Simulation summary

compound, symmetry, method, result
Ag₂CuIn, Pmm2, GGA-PBE, conventional cell volume (8 atoms) 140.4 Å³
Mn₃FeCo₄, I4/mmm, MEAM (force field), conventional cell volume 183.0 Å³; number of atoms in the cell 16
Zn₂(CO₃)S, Pmma, r2SCAN+rVV10, conventional cell volume (14 atoms) 210.3 Å³; volume per atom 15.02 Å³
TiCrSi₃C₅, P3m1, GGA-PBEsol, conventional cell volume (10 atoms) 109.7 Å³; volume per atom 10.97 Å³
CuCo₇, P4/mmm, PET-OMat-S (machine-learned potential), conventional cell volume (8 atoms) 87.83 Å³
wurtzite BeSe, -, GFN1-xTB (tight binding), conventional cell volume (Z = 2) 68.15 Å³; volume per atom 17.04 Å³
CoZn, P4/mmm, r²SCAN, conventional cell volume 24.16 Å³; number of formula units Z 1
Co₃Ga₂Ge₂, Immm, GGA-PBEsol, conventional cell volume 179.5 Å³; number of atoms in the cell 14
IrTe2, P-3m1, r2SCAN+D4, conventional cell volume (Z = 1) 73.23 Å³
Li₂RhF₆, P4₂/mnm, r²SCAN, conventional cell volume (18 atoms) 192.2 Å³
NaLaVO4, I4mm, GGA-PBE, conventional cell volume (Z = 2) 177.9 Å³
YCoCu, Imma, MACE-MPA-0 (machine-learned potential), conventional cell volume 190.4 Å³; number of formula units Z 4; volume per atom 15.87 Å³
MoSe2, P-6m2, r2SCAN+rVV10, conventional cell volume (9 atoms) 191.5 Å³
perite (PbBiO₂Cl), -, HSE06, conventional cell volume (20 atoms) 397.4 Å³; volume per atom 19.87 Å³
V₃WSi₈, Immm, MACE-MPA-0 (machine-learned potential), conventional cell volume 310.9 Å³; number of atoms in the cell 24
CdCu₄S₅, I4̄, BEEF-vdW, conventional cell volume (20 atoms) 393.0 Å³; volume per atom 19.65 Å³
BaZnGeSb₂, P6̄m2, LDA, conventional cell volume (10 atoms) 307.0 Å³
Ti₃SnO, Pm3̄m, r2SCAN+rVV10, conventional cell volume 73.60 Å³; number of atoms in the cell 5; volume per atom 14.72 Å³
TiSi₂O₆, C222, LDA, conventional cell volume (Z = 2) 274.1 Å³
Co₃PdNi₂, P3m1, GGA-PBEsol, conventional cell volume (6 atoms) 67.56 Å³; volume per atom 11.26 Å³
ordered YIn₀.₅Al₀.₅S₃, R3, optB88-vdW, "conventional cell volume (hexagonal axes, 30 atoms) 676.6 Å³"
Fe₅CoRh₂, I4/mmm, GGA-PBEsol, conventional cell volume 194.3 Å³; number of formula units Z 2
CsCu₂Sc₃Se₆, C2/m, r²SCAN, conventional cell volume (Z = 2) 585.1 Å³
FeNi₂, Cmmm, GGA-PBE, conventional cell volume (Z = 4) 134.2 Å³
LiSbO₃, R3̄, SevenNet-l3i5 (machine-learned potential), "conventional cell volume (hexagonal axes, Z = 6) 353.0 Å³; volume per atom 11.77 Å³"
CdHgBe2S4, I-42m, r²SCAN, conventional cell volume (16 atoms) 311.4 Å³; volume per atom 19.46 Å³
MgSc3Ru2, P4/mmm, GGA-PBEsol, conventional cell volume 110.6 Å³; number of atoms in the cell 6
YCuMg₃S₅, C2/m, r²SCAN, conventional cell volume 723.2 Å³; number of formula units Z 4
HfVBr₆, P3̄1m, r2SCAN+D3(BJ), conventional cell volume (Z = 1) 241.2 Å³
Nb2Ge, P-62m, GGA-PBEsol, conventional cell volume 150.6 Å³; number of formula units Z 3; volume per atom 16.73 Å³
Bi₂Cr₃O₁₂, C2/c, r2SCAN+rVV10, conventional cell volume (68 atoms) 890.8 Å³; volume per atom 13.10 Å³
Y3Co2Si7, Amm2, r²SCAN, conventional cell volume (24 atoms) 397.2 Å³; volume per atom 16.55 Å³